First-principles data

formula & symmetry & theory & ratio of the lowest phonon gap's upper edge to its lower by r2SCAN (1 if there is no gap) & zero-point energy by r2SCAN [meV per atom] & vibrational entropy at 298 K by r2SCAN [J/(mol K)] \\
\hline
hexagonal OsB & - & r²SCAN, harmonic & 1.94 & 72.2 & 36.2 \\
Sc$_2$TaC$_2$ & P$\bar{3}$m1, #164 & r²SCAN, harmonic & 1.629 & 66.9 & 93.5 \\